First-principles data

CrFe4Rh (space group #216)
functional: r2SCAN
cell volume V: 305.3 Å³
number of atoms in the cell: 24

AuTlI4 (space group C2/m)
functional: r²SCAN+rVV10
cell volume V (12 atoms): 470.1 Å³

Na2MoO4 (space group #63)
functional: PBE
cell volume V: 439.8 Å³
number of formula units Z: 4

K2PtPb (space group #63)
functional: PBE
cell volume V: 551.0 Å³
number of atoms in the cell: 16
volume per atom: 34.44 Å³